Simulation summary

HSE06 run on UCuAs2 (No. 129), (100) facet, t_film = 5.9 Å finished: density of states within about 0.2 eV of the Fermi level = 0.175 states/eV per atom, spin polarisation near the Fermi level = 73.98 %, largest spin moment on one atom = 2.363 μB